First-principles data

We ran Boltzmann equation in r2SCAN+rVV10 on Tl2HgSnSe4 in I-42m and found that its r2SCAN BTE mode-averaged phonon linewidth normalized by frequency at 300 K is 11.66 %.
We ran Boltzmann equation in r2SCAN on Cs2CuVTe3S in Pca21 (temperature: 300) and found that its r2SCAN BTE mode-averaged phonon linewidth normalized by frequency at 300 K is 9.27 %.
When spinel MnIn2O4 (temperature: 300) is calculated with Boltzmann equation in r2SCAN, the r2SCAN BTE mode-averaged phonon linewidth normalized by frequency at 300 K is 1.48 % and the r2SCAN BTE coherent share of κ_lat at 300 K is 2.04 %.
We ran Boltzmann equation in r2SCAN+rVV10 on Ca2BN in Pnma, no. 62 (temperature: 300, grain: 20) and found that its r2SCAN BTE mode-averaged phonon linewidth normalized by frequency at 300 K is 6.47 % and its r2SCAN BTE coherent share of κ_lat at 300 K is 6.58 %.